DFT results

At the r²SCAN level, Sr2Ga5Ge (Cmcm) shows a density of states at the Fermi energy of 0.28 per eV per atom.